Simulation summary

When trigonal SiTe2(0001) covered by fcc Pd(111) is calculated with r2SCAN+rVV10, the work of separation is 2.23 J/m², the shortest distance across is 2.47 Å and the contact potential is 0.26 eV. When the interface between Ga(010) and S-terminated Ti2SC(0001) (211 MAX structure) is calculated with r2SCAN+rVV10, the work of separation is 1.53 J/m², the work of adhesion (at most twice the metal's surface energy) is 1.53 J/m², the contact angle is 81 degrees and the spacing is 2.16 Å. When rock-salt NaI(110) covered by monoclinic Cu2SiS3(010) is calculated with r2SCAN+rVV10, the work of separation is 0.290 J/m², the shortest distance across is 2.68 Å and the interface dipole is 1.46 eV. We ran r2SCAN+rVV10 on tetragonal CaHI(001) covered by cubic Ca(100) (remark: this method failed a lab check: work of separation) and found that its work of separation is 0.24 J/m². We ran r2SCAN+rVV10 on tetragonal CuGaS2(110) covered by cubic TiPtGe(110) and found that its work of separation is 1.77 J/m², its shortest distance across is 2.38 Å and its interface dipole is -0.735 eV. We ran r2SCAN+rVV10 on cubic ZnSe(100) covered by tetragonal ZrO2(001) and found that its work of separation is 0.431 J/m², its shortest distance across is 2.04 Å and its interface dipole is -0.787 eV. We ran r2SCAN+rVV10 on cubic Mo3Ga(111) covered by hexagonal MgB2(10-10) and found that its work of separation is 5.97 J/m², its shortest distance across is 2.11 Å and its contact potential is 0.57 eV. We ran r2SCAN+rVV10 on Pnma MoO3(100) on Fm-3m PoO2(110) and found that its work of separation is 0.28 J/m², its shortest distance across is 2.88 Å and its interface dipole is 1.35 eV. We ran r2SCAN+rVV10 on fcc Cu(111) covered by rock-salt GdSb(100) and found that its work of separation is 1.93 J/m², its shortest distance across is 2.62 Å and its contact potential is -0.83 eV. When tetragonal Sr4As2O(001) covered by orthorhombic antiperovskite Ba3GeO(010) is calculated with r2SCAN+rVV10, the work of separation is 0.731 J/m², the shortest distance across is 2.32 Å and the interface dipole is -0.461 eV. We ran r2SCAN+rVV10 on the interface between Sr(111) and B-terminated ZrB2(0001) (aluminium diboride structure) and found that its work of separation is 3.53 J/m², its work of adhesion (at most twice the metal's surface energy) is 0.86 J/m², its contact angle is 0 degrees and its spacing is 2.18 Å. When Fm-3m Au(100) on P-3m1 La2O2Se(01-11), fit 2 is calculated with r2SCAN+rVV10 (remark: this method failed a lab check: work of separation), the work of separation is 0.965 J/m². When cubic SrSe(100) covered by CrB-type NiB(010) is calculated with r2SCAN+rVV10 (remark: this method failed a lab check: work of separation), the work of separation is 0.808 J/m². We ran r2SCAN+rVV10 on cubic SrTl(100) covered by cubic ZrN(100) and found that its work of separation is 1.37 J/m², its shortest distance across is 2.75 Å and its contact potential is -1.83 eV. We ran r2SCAN+rVV10 on tetragonal Ca4As2O(001) covered by cubic TiN(100) (remark: this method failed a lab check: work of separation) and found that its work of separation is 0.832 J/m². When cubic V3Sb(100) covered by MAX-phase Ti2AlN(0001) is calculated with r2SCAN+rVV10, the work of separation is 4.30 J/m², the shortest distance across is 2.72 Å and the contact potential is 0.84 eV. When tetragonal HfO2(100) covered by α-Pt2Si(101) is calculated with r2SCAN+rVV10 (remark: this method failed a lab check: work of separation), the work of separation is 0.970 J/m². When tetragonal AgAlSe2(101) covered by monoclinic TaSb2(001) is calculated with r2SCAN+rVV10 (remark: this method failed a lab check: work of separation), the work of separation is 1.56 J/m². We ran r2SCAN+rVV10 on trigonal ZrS2(0001) covered by orthorhombic Ag2SO4(001) and found that its work of separation is 0.30 J/m², its shortest distance across is 2.56 Å and its interface dipole is 1.04 eV. When rhombohedral Bi2Te2S(0001) covered by cubic HfO2(111) is calculated with r2SCAN+rVV10, the work of separation is 0.386 J/m², the shortest distance across is 2.95 Å and the interface dipole is 0.216 eV. We ran r2SCAN+rVV10 on cubic CdSe(100) covered by orthorhombic CaB2O4(101) and found that its work of separation is 0.37 J/m², its shortest distance across is 2.26 Å and its interface dipole is -0.48 eV. When I41/amd YSi2(001) on F-43m ZnS(110) is calculated with r2SCAN+rVV10 (remark: this method failed a lab check: work of separation), the work of separation is 0.530 J/m². When cubic BaF2(111) covered by fluorite ThO2(111) is calculated with r2SCAN+rVV10, the work of separation is 0.465 J/m², the shortest distance across is 2.39 Å and the interface dipole is 0.893 eV. We ran r2SCAN+rVV10 on Cu(111) on BP(110) (zinc blende structure) (remark: this method failed its lab check) and found that its work of separation is 2.36 J/m², its work of adhesion (at most twice the metal's surface energy) is 2.36 J/m² and its contact angle is 74 degrees. We ran r2SCAN+rVV10 on monoclinic SrBi2O4(100) covered by β-PbF2(110) and found that its work of separation is 0.399 J/m², its shortest distance across is 2.90 Å and its interface dipole is 0.502 eV. When the interface between Sn(100) and Mo-terminated SrMoO3(001) (cubic perovskite structure) is calculated with r2SCAN+rVV10, the work of separation is 1.29 J/m², the work of adhesion (at most twice the metal's surface energy) is 1.19 J/m², the contact angle is 0 degrees and the spacing is 2.67 Å. We ran r2SCAN+rVV10 on R-3m CsICl2(10-11) on P-4m2 HgCdTe2(112) [zincblende (110)] and found that its work of separation is 0.476 J/m², its shortest distance across is 2.49 Å and its interface dipole is 0.930 eV. When R-3m Y2C(0001) on Fd-3m Si(110) is calculated with r2SCAN+rVV10 (remark: this method failed a lab check: work of separation), the work of separation is 3.32 J/m². We ran r2SCAN+rVV10 on tetragonal TiAl(001) covered by fcc Pt(100), fit 4 and found that its work of separation is 6.39 J/m², its shortest distance across is 2.41 Å and its contact potential is 1.12 eV. When tetragonal ScPO4(100) covered by hexagonal Zr3Al3C5(0001) is calculated with r2SCAN+rVV10 (remark: this method failed a lab check: work of separation), the work of separation is 1.59 J/m². We ran r2SCAN+rVV10 on perovskite GdScO3(100) covered by B2 TbMg(110) (remark: this method failed a lab check: work of separation) and found that its work of separation is 2.02 J/m². We ran r2SCAN+rVV10 on trigonal SiTe2(0001) covered by hexagonal Mg(0001) and found that its work of separation is 1.09 J/m², its shortest distance across is 2.70 Å and its contact potential is -1.19 eV.